First-principles data

Ga2TiO5 [P21], conduction-band electrons
functional: r2SCAN + spin-orbit coupling
Seebeck coefficient at 300 K (doping 1e+18 per cm³): -614 μV/K
Seebeck coefficient at 300 K (doping 1e+19 per cm³): -417 μV/K
Seebeck coefficient at 300 K (doping 1e+20 per cm³): -226 μV/K
Seebeck coefficient at 300 K (doping 1e+21 per cm³): -73 μV/K

Dion–Jacobson layered perovskite RbCa2Nb3O10, p-type conduction
functional: r2SCAN + spin-orbit coupling
Seebeck coefficient at 300 K (doping 1e+18 per cm³): 746 μV/K
Seebeck coefficient at 300 K (doping 1e+19 per cm³): 547 μV/K
Seebeck coefficient at 300 K (doping 1e+20 per cm³): 349 μV/K
Seebeck coefficient at 300 K (doping 1e+21 per cm³): 151 μV/K

RbSn2Cl5 [I4/mcm], conduction-band electrons
functional: r2SCAN + spin-orbit coupling
Seebeck coefficient at 300 K (doping 1e+18 per cm³): -512 μV/K
Seebeck coefficient at 300 K (doping 1e+19 per cm³): -314 μV/K
Seebeck coefficient at 300 K (doping 1e+20 per cm³): -124 μV/K
Seebeck coefficient at 300 K (doping 1e+21 per cm³): -70 μV/K

Ba2SrSc2O6 [I4/mmm], conduction-band electrons
functional: r2SCAN + spin-orbit coupling
Seebeck coefficient at 300 K (doping 1e+18 per cm³): -565 μV/K
Seebeck coefficient at 300 K (doping 1e+19 per cm³): -367 μV/K
Seebeck coefficient at 300 K (doping 1e+20 per cm³): -170 μV/K
Seebeck coefficient at 300 K (doping 1e+21 per cm³): -27 μV/K

Lu3NbO7 [P-1], p-type conduction
functional: HSE06 + spin-orbit coupling
Seebeck coefficient at 300 K (doping 1e+18 per cm³): 639 μV/K
Seebeck coefficient at 300 K (doping 1e+19 per cm³): 442 μV/K
Seebeck coefficient at 300 K (doping 1e+20 per cm³): 253 μV/K
Seebeck coefficient at 300 K (doping 1e+21 per cm³): 97 μV/K

Sn2P2Se6 [P21/c], conduction-band electrons
functional: HSE06 + spin-orbit coupling
Seebeck coefficient at 300 K (doping 1e+18 per cm³): -523 μV/K
Seebeck coefficient at 300 K (doping 1e+19 per cm³): -325 μV/K
Seebeck coefficient at 300 K (doping 1e+20 per cm³): -131 μV/K
Seebeck coefficient at 300 K (doping 1e+21 per cm³): -24 μV/K

defect chalcopyrite ZnGa2Se4, p-type conduction
functional: r2SCAN + spin-orbit coupling
Seebeck coefficient at 300 K (doping 1e+18 per cm³): 536 μV/K
Seebeck coefficient at 300 K (doping 1e+19 per cm³): 340 μV/K
Seebeck coefficient at 300 K (doping 1e+20 per cm³): 163 μV/K
Seebeck coefficient at 300 K (doping 1e+21 per cm³): 58 μV/K

Cu2O [Imma], electrons
functional: r2SCAN + spin-orbit coupling
remark: The undoped crystal's own electrons and holes change the coefficient by 10 μV/K or more up to 10¹⁸ per cm³ at 300 K, up to 10¹⁹ at 600 K and up to 10¹⁹ at 900 K, and the second set's often at heavier doping and lower temperature too. Those values hang on the overlap, and on giving electrons and holes the same relaxation time. r2SCAN can close a real gap. HSE06 gives these bands a gap of 0.80 eV
Seebeck coefficient at 300 K (doping 1e+18 per cm³): -61 μV/K
Seebeck coefficient at 300 K (doping 1e+19 per cm³): -56 μV/K
Seebeck coefficient at 300 K (doping 1e+20 per cm³): -21 μV/K

bütschliite K2Ca(CO3)2, conduction-band electrons
functional: HSE06 + spin-orbit coupling
Seebeck coefficient at 300 K (doping 1e+18 per cm³): -448 μV/K
Seebeck coefficient at 300 K (doping 1e+19 per cm³): -255 μV/K
Seebeck coefficient at 300 K (doping 1e+20 per cm³): -95 μV/K
Seebeck coefficient at 300 K (doping 1e+21 per cm³): -40 μV/K

InAlS3 [Cmc21], electrons
functional: r2SCAN + spin-orbit coupling
Seebeck coefficient at 300 K (doping 1e+18 per cm³): -486 μV/K
Seebeck coefficient at 300 K (doping 1e+19 per cm³): -291 μV/K
Seebeck coefficient at 300 K (doping 1e+20 per cm³): -122 μV/K
Seebeck coefficient at 300 K (doping 1e+21 per cm³): -39 μV/K

CaZnSi [P63/mmc], p-type conduction
functional: HSE06 + spin-orbit coupling
Seebeck coefficient at 300 K (doping 1e+18 per cm³): -22 μV/K
Seebeck coefficient at 300 K (doping 1e+19 per cm³): -20 μV/K

antiferroelectric NaCN, conduction-band electrons
functional: HSE06 + spin-orbit coupling
Seebeck coefficient at 300 K (doping 1e+18 per cm³): -734 μV/K
Seebeck coefficient at 300 K (doping 1e+19 per cm³): -535 μV/K
Seebeck coefficient at 300 K (doping 1e+20 per cm³): -337 μV/K
Seebeck coefficient at 300 K (doping 1e+21 per cm³): -144 μV/K

BaAu2(SO4)4 [C2/m], p-type conduction
functional: HSE06 + spin-orbit coupling
remark: The holes are so heavy that they may hop rather than move in bands, which the calculation assumes
Seebeck coefficient at 300 K (doping 1e+18 per cm³): 768 μV/K
Seebeck coefficient at 300 K (doping 1e+19 per cm³): 569 μV/K
Seebeck coefficient at 300 K (doping 1e+20 per cm³): 370 μV/K
Seebeck coefficient at 300 K (doping 1e+21 per cm³): 161 μV/K

Ca2ZnF6 [P21/c], conduction-band electrons
functional: HSE06 + spin-orbit coupling
Seebeck coefficient at 300 K (doping 1e+18 per cm³): -422 μV/K
Seebeck coefficient at 300 K (doping 1e+19 per cm³): -230 μV/K
Seebeck coefficient at 300 K (doping 1e+20 per cm³): -77 μV/K

Li2CaTa2O7 [Cmcm], p-type conduction
functional: HSE06 + spin-orbit coupling
Seebeck coefficient at 300 K (doping 1e+18 per cm³): 733 μV/K
Seebeck coefficient at 300 K (doping 1e+19 per cm³): 535 μV/K
Seebeck coefficient at 300 K (doping 1e+20 per cm³): 340 μV/K
Seebeck coefficient at 300 K (doping 1e+21 per cm³): 163 μV/K

wurtzite-derived BeSiN2, p-type conduction
functional: r2SCAN + spin-orbit coupling
Seebeck coefficient at 300 K (doping 1e+18 per cm³): 633 μV/K
Seebeck coefficient at 300 K (doping 1e+19 per cm³): 437 μV/K
Seebeck coefficient at 300 K (doping 1e+20 per cm³): 254 μV/K
Seebeck coefficient at 300 K (doping 1e+21 per cm³): 109 μV/K